Simulation summary

Task: estimate the r2SCAN+rVV10 result for amorphous Si58Y28B14 oxynitride with 48% N (remark: a learned potential made the glass).
Answer: P-wave velocity V_P 6.79 km s⁻¹ and transverse elastic wave velocity 3.78 km s⁻¹

As measured, Si (Fd-3m) has a longitudinal speed of sound of 8490 m/s (typical value), a transverse speed of sound of 5.3 km/s (cubic) and a Debye temperature of 645 K (cubic, single crystal).
Q: What does PBEsol give for Si?
A: The compressional wave velocity v_p is 8.69 km s⁻¹, the speed of sound (shear) is 5.14 km s⁻¹ and the Debye temperature is 621 K.

Experiment gives PrNi5 (P6/mmm) a Debye temperature of 230 K (hexagonal).
Task: estimate the AM05 result for hexagonal PrNi5 (space group P6/mmm).
Answer: compressional wave velocity v_p 5.32 km s⁻¹, speed of sound (shear) 2.82 km s⁻¹ and Debye temperature 393 K